1. Mg2CdTeSe2 (No. 9): DFT (PBEsol) unit cell volume 694.0 Å³, number of atoms in the cell 24
2. Hg4ZnS4Te (No. 44): r2SCAN meta-GGA volume of the unit cell 525.8 Å³, number of formula units Z 2, volume per atom 26.29 Å³
3. SbAsSe4 (Cm): rev-vdW-DF2 volume of the conventional unit cell (24 atoms) 622.8 Å³, volume per atom 25.95 Å³
4. CsKIn2Pb2 (No. 99): DFT (PBEsol) unit-cell volume 221.8 Å³, number of formula units Z 1
5. HfMn2Ge2 (No. 139): r2SCAN meta-GGA cell volume (10 atoms) 154.1 Å³
6. chromium dinitride (No. 194): DFT (PBE) unit cell volume (Z = 2) 47.52 Å³
7. Bi2GeO5 (Cmc21): r2SCAN meta-GGA cell volume V (32 atoms) 468.8 Å³, volume per atom 14.65 Å³
8. MgPb2TeO6 (No. 225): DFT (PBE) conventional cell volume 526.1 Å³, number of formula units Z 4
9. AgCuZnF6 (No. 163): r2SCAN meta-GGA cell volume V 231.8 Å³, number of formula units Z 2
10. Y3CuSnSe7 (No. 173): HSE06 hybrid DFT unit-cell volume (24 atoms) 582.6 Å³, volume per atom 24.28 Å³
11. MnAl2Sn (No. 2): r2SCAN meta-GGA conventional cell volume 1554 Å³, number of formula units Z 20
12. LaY5C3Se3 (No. 8): r2SCAN meta-GGA unit-cell volume 504.1 Å³, number of formula units Z 2